Computed values

Co7Si6U4 (space group Im-3m, No. 229)
functional: r2SCAN meta-GGA
magnetic moment: 10.34 μB per formula unit